First-principles data

Compound & Space group & Method & net moment m per formula unit [μ_B] \\
\hline
schafarzikite-type ZnSb₂O₄ & - & r2SCAN meta-GGA & 0.00 \\
Cs₂CoMnF₆ & #139 & r²SCAN+rVV10 & 2.0 \\
NiZrF6 & R-3 & r2SCAN meta-GGA & 0.00 \\
FrSrSb & #129 & r²SCAN+rVV10 & 0.00 \\